Pd3ZnIn2 (P4/mmm) by DFT (r2SCAN) → second-order elastic constant C11 159 GPa, second-order elastic constant C12 135 GPa, second-order elastic constant C13 130 GPa, second-order elastic constant C33 172 GPa, second-order elastic constant C44 63.3 GPa, second-order elastic constant C66 64.8 GPa